SiO(SO4) in C2/c | r2SCAN+rVV10 | density 3.33 g/cm³ | energy above competing phases 29 meV/atom | cohesive energy 5.11 eV/atom